| formula | space group | method | remark | result |
|---|---|---|---|---|
| CaICl | P3m1 | rev-vdW-DF2 | - | unit cell volume 99.93 Å³; number of atoms in the cell 3; volume per atom 33.31 Å³ |
| GaAlP2 | P3m1 | PET-OMat-S (machine-learned potential) | - | cell volume V 83.59 Å³; number of atoms in the cell 4 |
| CoPt$_2$Ni | P4/mmm | MS0 | doubtful: the cell isn't fully relaxed | unit cell volume 52.28 Å³; number of formula units Z 1 |
| Al$_3$PAs$_2$ | P3m1 | LAK | - | volume of the conventional unit cell 271.0 Å³; number of formula units Z 2; volume per atom 22.59 Å³ |
| CdHgZnTe$_3$ | Pmm2 | GGA-PBEsol | - | unit cell volume 384.2 Å³; number of atoms in the cell 12 |
| Ti$_2$PSe$_2$ | R$\bar{3}$m | rVV10 | - | unit cell volume (hexagonal axes) 294.5 Å³; number of atoms in the cell 15 |
| TmBiO$_3$ | C2/c | HSE | - | cell volume (Z = 8) 629.6 Å³ |
| TaW2MoN4 | P3m1 | GGA-PBEsol | - | unit cell volume (8 atoms) 95.29 Å³ |
| K$_2$IrS$_2$ | Immm | r²SCAN | - | unit cell volume (Z = 2) 240.7 Å³; volume per atom 24.07 Å³ |
| magnesium antimonide (Mg$_3$Sb$_2$) | C2/m | r²SCAN | - | cell volume V (Z = 2) 261.7 Å³ |
| LaPtAs | P6$_3$/mmc | SevenNet-0 (machine-learned potential) | - | volume of the unit cell 137.2 Å³; number of formula units Z 2; volume per atom 22.86 Å³ |
| Sc$_2$CO | P$\bar{6}$m2 | GGA-PBE | - | unit cell volume (Z = 1) 56.80 Å³; volume per atom 14.20 Å³ |
| Cu2Mg13O16 | C2/m | r²SCAN+U+rVV10 | - | cell volume V 592.7 Å³; number of atoms in the cell 62; volume per atom 9.560 Å³ |
| La$_3$Mn$_2$Ge$_7$ | Cmmm | r²SCAN | - | conventional cell volume (24 atoms) 513.8 Å³ |
| PbFCl-type calcium hydride bromide | - | r²SCAN+rVV10 | - | cell volume V 115.7 Å³; number of formula units Z 2 |
| MgLaCu$_2$ | R$\bar{3}$m | MS-B86bl | - | unit cell volume (hexagonal axes) 249.9 Å³; number of atoms in the cell 12 |
| HfTiNb$_2$O$_8$ | C222 | SevenNet-0 (machine-learned potential) | - | unit cell volume 318.4 Å³; number of formula units Z 2; volume per atom 13.27 Å³ |
| BeCu$_2$GeTe$_3$Se | P1 | r²SCAN+D3(BJ) | - | unit cell volume 190.1 Å³; number of formula units Z 1 |
| Al$_3$P$_2$Sb | P3m1 | GGA-PBE | - | unit-cell volume (6 atoms) 143.5 Å³ |
| Ti2NbSn | Cmcm | r²SCAN | - | cell volume (16 atoms) 287.7 Å³; volume per atom 17.98 Å³ |
| Li$_2$Zn$_2$AsP | Cm | vdW-DF2 | - | volume of the conventional unit cell 432.3 Å³; number of formula units Z 4 |
| Cr$_2$CoIrC | C2/m | GGA-PBEsol | - | cell volume V 208.6 Å³; number of atoms in the cell 20; volume per atom 10.43 Å³ |
| YOs2 | Fd-3m | GGA-PBE | - | volume of the conventional unit cell 435.4 Å³; number of atoms in the cell 24 |
| TaInSe$_2$ | P$\bar{6}$m2 | GGA-PBEsol | - | unit cell volume (Z = 1) 91.98 Å³; volume per atom 23.00 Å³ |
| KAg$_2$PS$_4$ | I$\bar{4}$2m | SevenNet-l3i5 (machine-learned potential) | - | unit cell volume (Z = 2) 376.6 Å³ |
| NaLiTl$_2$S$_4$ | I$\bar{4}$m2 | r²SCAN | - | unit cell volume 345.6 Å³; number of formula units Z 2; volume per atom 21.60 Å³ |
| CsInS$_2$ | I4/mcm | GGA-PBE | - | volume of the unit cell (16 atoms) 510.1 Å³; volume per atom 31.88 Å³ |
| B2 ZrRu | - | GGA-PBEsol | - | unit cell volume 33.75 Å³; number of formula units Z 1 |
| alpha-quartz SiO2 | P3221 | Vashishta (force field) | - | unit-cell volume 113.2 Å³; number of atoms in the cell 9 |
| zinc-blende GaSb | F-43m | WC | - | volume of the conventional unit cell (8 atoms) 228.8 Å³ |
| Mg2Sb2SeS3I2 | Cm | vdW-DF | - | cell volume (Z = 2) 571.5 Å³ |
| TaMnCoAl | F-43m | PW91 | - | unit-cell volume (16 atoms) 209.8 Å³ |